Simulation summary

DFT-r2SCAN predicts that La5Ge3 (P63/mcm) has a volume of the conventional unit cell (Z = 2) of 491.2 Å³. PET-OMAD-S (machine-learned potential) predicts that CuAu-ordered AlGaAs2 (P-4m2) has a volume of the conventional unit cell of 91.35 Å³, a number of atoms in the cell of 4 and a volume per atom of 22.84 Å³. PBE+D3(BJ) gives SnGeS2Se2 (Pm) a volume of the conventional unit cell (6 atoms) of 134.5 Å³ and a volume per atom of 22.42 Å³. DFT-r2SCAN predicts that Ti3N4 (trititanium tetranitride) (C2/m) has a volume of the conventional unit cell of 149.7 Å³ and a number of atoms in the cell of 14. DFT-PBEsol predicts that RbLiSnCl6 (P312) has a volume of the conventional unit cell (Z = 1) of 265.2 Å³. DFT-PBEsol gives FeGa3 (iron trigallide) (P42/mnm) a volume of the conventional unit cell (Z = 4) of 249.3 Å³. DFT-r2SCAN predicts that Cd2Hg2SSe3 (P3m1) has a volume of the conventional unit cell of 227.4 Å³ and a number of formula units Z of 1. DFT-r2SCAN gives Pr3Pt3Bi4 (I-43d) a volume of the conventional unit cell of 1052 Å³ and a number of formula units Z of 4. DFT-HSE06 predicts that brown phase BaNd2CuO5 has a volume of the conventional unit cell of 262.1 Å³ and a number of atoms in the cell of 18. PBE+D3 predicts that Ce15B8N25 (R-3c) has a volume of the conventional unit cell (hexagonal axes, 288 atoms) of 3522 Å³. r2SCAN+rVV10 predicts that ScO2 (Fm-3m) has a volume of the conventional unit cell (12 atoms) of 128.2 Å³. DFT-r2SCAN predicts that Mn9Co7 (Pm-3m) has a volume of the conventional unit cell of 189.3 Å³ and a number of atoms in the cell of 16. LAK gives ScInN2 (P4/mmm) a volume of the conventional unit cell of 49.42 Å³ and a number of atoms in the cell of 4. DFT-PBEsol predicts that YAl2 (yttrium dialuminide) (Fd-3m) has a volume of the conventional unit cell of 475.9 Å³ and a number of atoms in the cell of 24. r2SCAN+rVV10 predicts that K4CdCl6 (tetrapotassium cadmium hexachloride) (R-3c) has a volume of the conventional unit cell (hexagonal axes, 66 atoms) of 1837 Å³. rev-vdW-DF2 predicts that BiTe2I4 (P-1) has a volume of the conventional unit cell of 591.2 Å³ and a number of formula units Z of 2. DFT-PBEsol gives BaSrMgWO6 (F-43m) a volume of the conventional unit cell (40 atoms) of 509.2 Å³. SevenNet-l3i5 (machine-learned potential) gives HfTi3Zn4 (I4/mmm) (remark: doubtful: it relaxed to a cell whose proportions differ from the given one's by over 8%) a volume of the conventional unit cell of 260.3 Å³ and a number of atoms in the cell of 16. PET-OMAD-S (machine-learned potential) predicts that Ta2Cr3C2N3 (P3m1) has a volume of the conventional unit cell (10 atoms) of 91.88 Å³. PET-MAD-S 1.6 (machine-learned potential) gives In2GaBN4 (P3m1) a volume of the conventional unit cell (16 atoms) of 193.9 Å³. PET-MAD-S 1.6 (machine-learned potential) gives CsZn4Bi3 (P4/mmm) a volume of the conventional unit cell of 237.8 Å³ and a number of formula units Z of 1. DFT-r2SCAN gives Ba8PdAgAu2 (P2/m) a volume of the conventional unit cell (Z = 1) of 585.4 Å³ and a volume per atom of 48.78 Å³. DFT-r2SCAN predicts that Zr2NiGa3 (P2/m) has a volume of the conventional unit cell of 199.2 Å³ and a number of atoms in the cell of 12. SevenNet-l3i5 (machine-learned potential) gives Ag3Cu2NiBi2 (R3m) a volume of the conventional unit cell (hexagonal axes, Z = 3) of 445.4 Å³. DFT-PBEsol gives YScAuGa (P-43m) a volume of the conventional unit cell of 327.8 Å³ and a number of formula units Z of 4. DFT (LDA) gives Zr2SSe2Te (Pm) a volume of the conventional unit cell (6 atoms) of 144.9 Å³. r2SCAN+rVV10 gives TlMg2SbO6 (R3) a volume of the conventional unit cell (hexagonal axes) of 344.4 Å³, a number of atoms in the cell of 30 and a volume per atom of 11.48 Å³. DFT-PBEsol gives Pt2Al3 (P-3m1) a volume of the conventional unit cell (Z = 1) of 79.36 Å³ and a volume per atom of 15.87 Å³. DFT-PBE gives HgZnS2 (P3m1) a volume of the conventional unit cell of 281.5 Å³ and a number of formula units Z of 3. DFT-r2SCAN gives Pd2Se (Pnma) a volume of the conventional unit cell (24 atoms) of 399.4 Å³. PET-OMAD-S (machine-learned potential) predicts that HfAuGa (F-43m) has a volume of the conventional unit cell (Z = 4) of 237.4 Å³ and a volume per atom of 19.79 Å³. DFT-r2SCAN gives CdSc2Se4 (P-42m) a volume of the conventional unit cell of 208.2 Å³ and a number of atoms in the cell of 7.